Simulation summary

Q: What does r²SCAN+rVV10 give for C9H8OS (space group No. 19)?
A: The electron band mass is 4.50 m_e.

Task: estimate the DFT (r2SCAN) result for Cs5IO6 (space group No. 12).
Answer: electron band mass 0.48 m_e